tetragonal Co11NiZn4C2 (I4mm) | optPBE-vdW | net magnetization: 0.6 μB/atom
trigonal LaYCu2S4 (P-3m1), (11-20)-plane biaxial strain: +1.5%, cell clamped out of plane | M11 | calculated energy band gap: 7.7 eV